First-principles data

compound, symmetry, system, theory, remark, result
AgInGeTe4, I-4, "Pr on Ag's site, in the growth that favours it most", r2SCAN+rVV10 with HSE06 band edges, further charges may be stable, formation energy at the VBM for charge state +2 1.35 eV; formation energy at the VBM for charge state +1 2.09 eV
ordered Ge0.5Si0.5S2, No. 82, "native Ge interstitial (Ge_{i}), optimal growth conditions for forming the defect", r2SCAN with HSE06 band edges, further charges may be stable, formation energy at the VBM for charge state +4 -1.50 eV; formation energy at the VBM for charge state +3 -1.58 eV; formation energy at the VBM for charge state +2 -1.65 eV; formation energy at the VBM for charge state +1 0.72 eV; formation energy at the VBM for charge state 0 2.25 eV; formation energy at the VBM for charge state -1 5.07 eV
BaAsSe3, P21/c, "Se vacancy, site 4e at 0.36 0.5 0.27, in the growth that favours it most", r2SCAN+rVV10 with HSE06 band edges, further charges may be stable, formation energy at the VBM for charge state +2 0.42 eV; formation energy at the VBM for charge state +1 0.38 eV; formation energy at the VBM for charge state 0 0.62 eV
Ba2YAlSe5, P-1, "Zr on Y's site, in the growth that favours it most", r2SCAN+rVV10 with HSE06 band edges, further charges may be stable, formation energy at the VBM for charge state +1 -1.57 eV; formation energy at the VBM for charge state 0 0.34 eV; formation energy at the VBM for charge state -1 3.48 eV
Ge4Se9, No. 29, "interstitial H (H_{i}), optimal growth conditions for forming the defect", r2SCAN+rVV10 with HSE06 band edges, -, formation energy at the VBM for charge state +1 0.28 eV; formation energy at the VBM for charge state 0 2.01 eV; formation energy at the VBM for charge state -1 3.04 eV
ordered Ga0.75Al0.25Sb, No. 215, "Sb vacancy (VSb), optimal growth conditions for forming the defect", r2SCAN+rVV10 with HSE06 band edges, further charges may be stable, formation energy at the VBM for charge state -3 4.60 eV
Ge3TeSe2, P3m1, "F on Te's site, in the growth that favours it most", r2SCAN+rVV10 with HSE06 band edges, -, formation energy at the VBM for charge state +1 1.14 eV; formation energy at the VBM for charge state 0 1.80 eV; formation energy at the VBM for charge state -1 1.90 eV
bytízite (Cu3SbSe3), -, "native Sb interstitial (Sb_{i}), optimal growth conditions for forming the defect", r2SCAN with HSE06 band edges, further charges may be stable, formation energy at the VBM for charge state +3 1.07 eV; formation energy at the VBM for charge state +2 1.31 eV; formation energy at the VBM for charge state +1 1.53 eV; formation energy at the VBM for charge state 0 2.11 eV; formation energy at the VBM for charge state -1 2.79 eV
CuScSb2S5, No. 36, "Sc vacancy (VSc), optimal growth conditions for forming the defect", r2SCAN+rVV10 with HSE06 band edges, further charges may be stable, formation energy at the VBM for charge state +3 2.44 eV; formation energy at the VBM for charge state +1 2.10 eV; formation energy at the VBM for charge state -1 2.59 eV; formation energy at the VBM for charge state -3 3.71 eV
Sc2(CN2)3, R-3c, "interstitial Sc, in equilibrium with the phases into which the crystal would decompose", r2SCAN with HSE06 band edges, further charges may be stable, formation energy at the VBM for charge state +3 -5.53 eV; formation energy at the VBM for charge state +2 -2.82 eV; formation energy at the VBM for charge state 0 3.76 eV; formation energy at the VBM for charge state -1 7.48 eV; formation energy at the VBM for charge state -2 11.70 eV
magnesium cadmium zinc oxide (Mg6CdZnO8), No. 123, "Li-on-Mg substitution (LiMg), Wyckoff position 1a at (0, 0, 0), chemical potentials most favourable to the defect", r2SCAN with HSE06 band edges, -, formation energy at the VBM for charge state 0 0.28 eV; formation energy at the VBM for charge state -1 0.32 eV
Sc2S3 (scandium(III) sulfide), No. 70, "O-on-S substitution (OS), 16e (0.37, 0.12, 0.12), under optimal growth conditions for forming this defect", r2SCAN with HSE06 band edges, -, formation energy at the VBM for charge state +2 1.75 eV; formation energy at the VBM for charge state 0 0.89 eV
barium bismuth oxide (Ba4Bi2O), No. 107, "O on the Bi site (OBi), Wyckoff position 2a at (0, 0, 0.53), chemical potentials most favourable to the defect", r2SCAN+rVV10 with HSE06 band edges, -, formation energy at the VBM for charge state 0 1.67 eV; formation energy at the VBM for charge state -1 3.04 eV
KBi2CuS4, Cmc21, "N on S's site, site 4a at 0 0.27 0.64, in the growth that favours it most", r2SCAN with HSE06 band edges, further charges may be stable, formation energy at the VBM for charge state +1 3.70 eV; formation energy at the VBM for charge state 0 3.57 eV; formation energy at the VBM for charge state -1 3.78 eV
ZnCN2, I-42d, "Cr on Zn's site, in equilibrium with the phases into which the crystal would decompose", r2SCAN with HSE06 band edges, -, formation energy at the VBM for charge state +2 -0.30 eV; formation energy at the VBM for charge state +1 0.03 eV; formation energy at the VBM for charge state 0 2.10 eV; formation energy at the VBM for charge state -1 5.86 eV; formation energy at the VBM for charge state -2 10.41 eV
Zn2SnSiAs4, No. 82, "Al-on-Si substitution (AlSi), optimal growth conditions for forming the defect", r2SCAN with HSE06 band edges, -, formation energy at the VBM for charge state 0 0.51 eV; formation energy at the VBM for charge state -1 0.53 eV
GaPSeS3, No. 1, "F-on-S substitution (FS), Wyckoff position 1a at (0.59, 0.66, 0.74), chemical potentials most favourable to the defect", r2SCAN with HSE06 band edges, -, formation energy at the VBM for charge state +1 -0.21 eV; formation energy at the VBM for charge state 0 1.24 eV; formation energy at the VBM for charge state -1 2.87 eV
B3 magnesium sulfide, -, "native Mg interstitial (Mg_{i}), optimal growth conditions for forming the defect", r2SCAN with HSE06 band edges, -, formation energy at the VBM for charge state +2 -4.27 eV
chalcopyrite ZnGeP2, I-42d, "O on P's site, in the growth that favours it most", r2SCAN with HSE06 band edges, -, formation energy at the VBM for charge state +1 1.29 eV; formation energy at the VBM for charge state 0 2.07 eV; formation energy at the VBM for charge state -1 3.00 eV
BaCu2GeS4, No. 152, "Sb-on-Ge substitution (SbGe), optimal growth conditions for forming the defect", r2SCAN with HSE06 band edges, -, formation energy at the VBM for charge state +1 0.02 eV; formation energy at the VBM for charge state 0 1.20 eV; formation energy at the VBM for charge state -1 2.72 eV
AgZn3GaS5, P1, "Li on Zn's site, site 1a at 0.01 0.79 0.41, in the growth that favours it most", r2SCAN with HSE06 band edges, further charges may be stable, formation energy at the VBM for charge state +1 1.58 eV; formation energy at the VBM for charge state 0 0.89 eV; formation energy at the VBM for charge state -1 1.27 eV
Ba3Ca2Si2N6, C2/c, "Al on Si's site, in the growth that favours it most", r2SCAN with HSE06 band edges, -, formation energy at the VBM for charge state +2 0.98 eV; formation energy at the VBM for charge state 0 1.01 eV; formation energy at the VBM for charge state -1 1.65 eV
double perovskite barium indium tantalate, -, "Pm-on-In substitution (PmIn), optimal growth conditions for forming the defect", r2SCAN with HSE06 band edges, further charges may be stable, formation energy at the VBM for charge state 0 0.43 eV; formation energy at the VBM for charge state -4 24.23 eV
rubidium lithium hafnium sulfide (RbLiHfS3), No. 63, "Co-on-Hf substitution (CoHf), optimal growth conditions for forming the defect", r2SCAN with HSE06 band edges, -, formation energy at the VBM for charge state -3 6.46 eV